DFT results

r2SCAN gives Na3AsSO3·7H2O (space group P21, monoclinic) a r2SCAN-calculated gap in the absence of spin-orbit effects of 4.20 eV. phonons alone in r2SCAN, at 300 K gives As3 Ga3 Ti10 (space group P-62m, hexagonal) an electron mean free path λ at 300 K (r2SCAN, with any SOC correction) of 3.8 nm and a phonon contribution to the electrical resistivity at 300 K at the r2SCAN level, with any spin-orbit coupling (SOC) correction included of 71.95 uOhm cm.